Computed values

Crystal, Space group, Theory, Result
NpNa₂Rb₃O₆, "C2/m, No. 12", r²SCAN, nearest-neighbour Np–O distance 2.03 Å; nearest-neighbour Na–O distance 2.47 Å; nearest-neighbour Rb–O distance 2.76 Å
RhSr₂, "Pnma, No. 62", r²SCAN, nearest-neighbour Sr–Rh distance 3.07 Å
CsRb2InP2, Ibam, r2SCAN+rVV10, nearest-neighbour In–P distance 2.65 Å; nearest-neighbour Rb–P distance 3.36 Å; Cs–Cs nearest-neighbor distance 3.50 Å
CuAl2(SeO3)4, P21/c, r2SCAN+U+rVV10, nearest-neighbour Se–O distance 1.67 Å; nearest-neighbour Al–O distance 1.84 Å; nearest-neighbour Cu–O distance 1.91 Å
YCsTe₄, "P4/nbm, No. 125", r2SCAN+rVV10, Te–Te nearest-neighbor distance 2.80 Å; nearest-neighbour Y–Te distance 3.20 Å; nearest-neighbour Cs–Te distance 3.90 Å
USrLi₂F₈, "I4̄, No. 82", r2SCAN+U, nearest-neighbour Li–F distance 1.89 Å; nearest-neighbour U–F distance 2.26 Å; nearest-neighbour Sr–F distance 2.46 Å
Pb₃Pd₂RhCe₂La, "Amm2, No. 38", r²SCAN, nearest-neighbour Rh–Pb distance 2.85 Å; nearest-neighbour Pd–Pb distance 2.92 Å; nearest-neighbour Ce–Pd distance 3.14 Å; nearest-neighbour La–Pd distance 3.15 Å
La4IrSn3, Pmm2, r²SCAN, nearest-neighbour La–Ir distance 2.77 Å; nearest-neighbour Ir–Sn distance 2.81 Å; Sn–Sn nearest-neighbor distance 3.02 Å; nearest-neighbour La–Sn distance 3.19 Å
Cu₂NdSr₂TlO₇, "Pmm2, No. 25", r²SCAN, nearest-neighbour Cu–O distance 1.92 Å; nearest-neighbour Tl–O distance 2.10 Å; nearest-neighbour Nd–O distance 2.47 Å; nearest-neighbour Sr–O distance 2.51 Å
CuNi₈Zr₃, "R3m, No. 160", r²SCAN, Ni–Ni nearest-neighbor distance 2.37 Å; nearest-neighbour Zr–Ni distance 2.68 Å; nearest-neighbour Ni–Cu distance 2.71 Å
Al₂Zn₁₇, "R3̄m, No. 166", r²SCAN, Zn–Zn nearest-neighbor distance 2.40 Å; nearest-neighbour Zn–Al distance 2.63 Å
PbCa₃I₈, "R3̄m, No. 166", r2SCAN+rVV10, nearest-neighbour Ca–I distance 3.13 Å; nearest-neighbour Pb–I distance 3.22 Å
Bi₂InAu₄Sb, "I4/mmm, No. 139", r2SCAN+rVV10, nearest-neighbour Au–In distance 2.82 Å; nearest-neighbour Au–Bi distance 2.87 Å; nearest-neighbour Au–Sb distance 2.88 Å
Zn₂Au₂Zr, "Cmcm, No. 63", r²SCAN, Zn–Zn nearest-neighbor distance 2.67 Å; nearest-neighbour Au–Zn distance 2.68 Å; nearest-neighbour Zr–Au distance 2.80 Å
PbTlBr₃, "R3c, No. 161", r2SCAN+rVV10, nearest-neighbour Pb–Br distance 2.98 Å; nearest-neighbour Tl–Br distance 3.31 Å
BiNa₂Cs, "Pmmn, No. 59", r2SCAN+rVV10, nearest-neighbour Na–Bi distance 3.21 Å; nearest-neighbour Cs–Na distance 4.01 Å
UPaCaS₆, "P3̄1c, No. 163", r2SCAN+rVV10, nearest-neighbour U–S distance 2.61 Å; nearest-neighbour Pa–S distance 2.64 Å; nearest-neighbour Ca–S distance 2.89 Å
NpLiSbS₄, "Imma, No. 74", r2SCAN+rVV10, nearest-neighbour Li–S distance 2.54 Å; nearest-neighbour Np–S distance 2.67 Å; nearest-neighbour Sb–S distance 2.73 Å
Sr4InSnN2, Amm2, r2SCAN+rVV10, nearest-neighbour Sr–N distance 2.53 Å; nearest-neighbour In–Sn distance 3.08 Å
VWP2, Pmc21, r²SCAN, nearest-neighbour V–P distance 2.36 Å; nearest-neighbour W–P distance 2.41 Å
Sc2AuSe, Cmcm, r²SCAN, nearest-neighbour Sc–Se distance 2.73 Å; nearest-neighbour Sc–Au distance 2.79 Å
Co2Mn3Ti(PO4)6, P1, r2SCAN+U, nearest-neighbour P–O distance 1.49 Å; nearest-neighbour Mn–O distance 1.86 Å; nearest-neighbour Ti–O distance 1.86 Å; nearest-neighbour Co–O distance 2.02 Å
MgZr2Sn, I4/mmm, r²SCAN, nearest-neighbour Mg–Sn distance 3.08 Å; Zr–Zr nearest-neighbor distance 3.08 Å
Rb2KU2O7, Cmcm, r2SCAN+U, nearest-neighbour U–O distance 1.95 Å; nearest-neighbour Rb–O distance 2.86 Å; nearest-neighbour K–O distance 3.01 Å